DFT results

- LiVS2 (P63/mmc): an independent-particle absorption spectrum (r2SCAN+rVV10, shifted to HSE06's gap) photovoltaic efficiency limit for an absorber thickness of 30 nm 23.3 %, calculated optical absorption edge minus bandgap 0.02 eV, 589 nm birefringence 0.716, index of refraction at 589 nm 3.32